{"compound": "SrMo2O11Se2", "space_group": "P-1, no. 2", "method": "GW (G0W0 from r2SCAN)", "calculated minimum direct energy gap [eV]": 4.70, "Z_VBM": 0.76, "renormalisation factor Z at the conduction-band minimum": 0.77, "calculated band gap with SOC [eV]": 4.61, "calculated smallest direct gap including spin–orbit coupling (SOC) [eV]": 4.69}
{"compound": "HfAgFrTe3", "space_group": "P2_1/m, no. 11", "method": "r2SCAN+rVV10", "calculated minimum direct energy gap [eV]": 0.47, "calculated band gap with SOC [eV]": 0.31, "calculated smallest direct gap including spin–orbit coupling (SOC) [eV]": 0.34}
{"compound": "C16H17NO4S2", "space_group": "P-1, no. 2", "method": "r2SCAN+rVV10", "calculated minimum direct energy gap [eV]": 2.36}
{"compound": "TaCl3", "space_group": "C2/m", "method": "HSE06, corrected for spin-orbit coupling", "calculated minimum direct energy gap [eV]": 1.45}
{"compound": "ScSb3S6", "space_group": "R-3, no. 148", "method": "HSE06", "calculated minimum direct energy gap [eV]": 2.39, "calculated band gap with SOC [eV]": 2.27}
{"compound": "CrRbSe2", "space_group": "R-3m, no. 166", "method": "HSE06", "calculated minimum direct energy gap [eV]": 2.13}
{"compound": "TcKF6", "space_group": "P312, no. 149", "method": "HSE06", "calculated minimum direct energy gap [eV]": 2.09}
{"compound": "RhNaRb2H6", "space_group": "P-3m1, no. 164", "method": "HSE06", "calculated minimum direct energy gap [eV]": 4.51, "calculated band gap with SOC [eV]": 4.38}